{"formula": "Ca2F6Hg", "sg": "Immm", "case": "-2.4% (001) biaxial strain", "xc": "GGA-PBEsol", "static dielectric constant": 8.7}
{"formula": "orthorhombic CaMnO3", "case": "temperature: 600 K", "xc": "r2SCAN+U", "median free path (heat carriers) [nm]": 17, "median speed (heat carriers) [km/s]": 4.3, "median lifetime (heat carriers) [ps]": 3.3}
{"formula": "MgSO4·5H2O", "sg": "P-1", "xc": "r2SCAN+rVV10 shifted to the HSE06 gap", "refractive index at 589 nm (at 7° from c)": 1.50, "refractive index at 589 nm (at 12° from b)": 1.51, "refractive index at 589 nm (nearly perpendicular to the bc plane)": 1.52}
{"formula": "BrCClP2Sr2", "sg": "Cm", "xc": "GGA-PBEsol", "hole mass (harmonic mean over directions) [m_e]": 0.647}
{"formula": "SrPd6Si6", "sg": "Ibam", "xc": "r²SCAN", "unscreened plasma energy of free electrons [eV]": 3.02, "least unscreened plasma energy over polarisations [eV]": 2.81, "lowest plasmon [eV]": 17.29, "sunlight absorbed by an opaque piece [%]": 45, "daylight through a 10 nm film [%]": 25, "width of hyperbolic range [eV]": 0.00}
{"formula": "Na2NiO2", "sg": "Cmc21", "xc": "r2SCAN+U", "bulk over shear modulus": 2.62, "longitudinal sound speed [km/s]": 5.64, "transverse sound speed [km/s]": 2.84, "mean sound speed [km/s]": 3.18, "Debye temperature [K]": 419, "minimum lattice thermal conductivity [W/(m K)]": 1.2}
{"formula": "Ba2CuSi", "sg": "R3m", "xc": "r²SCAN", "resistivity from phonons at 300 K (in the basal plane) [μΩ cm]": 41.66, "resistivity from phonons at 300 K (along c) [μΩ cm]": 110.4, "electron-phonon coupling constant λ": 0.346, "electrons' mean free path at 300 K [nm]": 8.320}
{"formula": "film of trigonal La2O2Se(01-11) on hexagonal LaBr3(10-11)", "xc": "r2SCAN+rVV10", "work of separation [J/m²]": 0.55, "shortest distance across [Å]": 2.14, "interface dipole [eV]": -0.80}